Computed values

r2SCAN predicts that TlRa₂LaCu₂O₇ (#25) has an effective mass of holes in the c direction of 0.38 m0 and a mh* along a of 0.39 m0. r2SCAN+U gives CsBaFe3F12 (C2/c) a hole effective mass along b of 12 m0. r2SCAN gives LaNb₃O₉ (#11) a hole effective mass along b of 3.4 m0, a mh* (9° from c) of 9.0 m0 and an effective mass of holes at 9° to the bc-plane normal of 11 m0. r2SCAN gives Ac₃Ta₂O₂N₅ (#139) a hole effective mass mh* in the (001) plane of 0.70 m0. r2SCAN+rVV10 predicts that La₃CuSnSe₇ (#173) has a hole effective mass mh* in the (001) plane of 1.0 m0 and an effective mass of holes in the c direction of 4.2 m0. r2SCAN+rVV10 gives Sr₂AlSiP (#11) a hole effective mass along b of 0.13 m0, a mh* (8° from c) of 0.85 m0 and an effective mass of holes at 8° to the bc-plane normal of 2.1 m0. r2SCAN+U+rVV10 predicts that O1-CoO2 (P-3m1) has a hole effective mass mh* in the (001) plane of 1.7 m0 and an effective mass of holes in the c direction of 1.5 m0. r2SCAN predicts that TlAgMoO5 (C2/c) has a hole eff. mass (7° from [10−1]) of 4.9 m0, a hole effective mass along b of 6.3 m0 and a hole eff. mass (2° from [101]) of 7.4 m0.